Simulation summary

## Rb3NaPu2O9 (space group P-3m1)
r2SCAN shifted to the HSE06 gap results
energy at which direct absorption first reaches 1 per micrometre: 2.84 eV
computed absorption onset relative to the band gap: 0.04 eV
energy at which direct absorption first reaches 10 per micrometre: 3.13 eV
coefficient of direct absorption for 589 nm light: 0.00 per μm
maximum theoretical PV efficiency for a 0.5-micrometer-thick absorber (direct absorption only): 6.4 %

## YCl3 (space group C2/m)
r2SCAN+rVV10 shifted to the HSE06 gap results
energy at which direct absorption first reaches 1 per micrometre: 6.24 eV
computed absorption onset relative to the band gap: 0.32 eV
energy at which direct absorption first reaches 10 per micrometre: 6.45 eV
coefficient of direct absorption for 589 nm light: 0.00 per μm
maximum theoretical PV efficiency for a 0.5-micrometer-thick absorber (direct absorption only): 0.0 %